{"compound": "PdAg2Cs3Cl9", "space_group": "P-3m1, trigonal", "method": "r²SCAN+rVV10", "localised surface plasmon Q factor (−ε_1/ε_2) for 633 nm light": 0.34, "solar energy absorption of an opaque layer [%]": 63, "T_vis of a 10 nm film [%]": 79, "hyperbolic spectral bandwidth Δ(ħω) [eV]": 0.00, "average interband dielectric loss factor ε″ over the 800–2500 nm band": 15}